Calculated properties

Ba2LaSbO6 (R-3), N on O's site / r2SCAN with HSE06 band edges / zero phonon line (electron capture at charge 0) 3.56 eV
YAlO3 (Pnma), Al on the Y site / r2SCAN with HSE06 band edges / zero phonon line (hole capture at charge -1) 6.16 eV / relaxation energy (hole capture at charge -1) 1.75 eV / mean phonon energy (hole capture at charge -1) 57 meV / lower bound on the Huang Rhys factor (hole capture at charge -1) 30.9 / classical barrier to nonradiative capture (hole capture at charge -1) 2.77 eV / emission peak if radiative (hole capture at charge -1) 4.41 eV
Zn2GaPN4 (I-4), C on N's site / r2SCAN with HSE06 band edges / zero phonon line (electron capture at charge 0) 2.35 eV / relaxation energy (electron capture at charge 0) 0.57 eV / mean phonon energy (electron capture at charge 0) 75 meV / lower bound on the Huang Rhys factor (electron capture at charge 0) 7.5 / classical barrier to nonradiative capture (electron capture at charge 0) 1.40 eV / emission peak if radiative (electron capture at charge 0) 1.78 eV
wurtzite-derived ZnSiN2, native N interstitial / HSE06 (remark: further charges may be stable) / zero phonon line (electron capture at charge +1) 2.79 eV / relaxation energy (electron capture at charge +1) 0.89 eV / emission peak if radiative (electron capture at charge +1) 1.89 eV / emission width at 300 K (electron capture at charge +1) 0.67 eV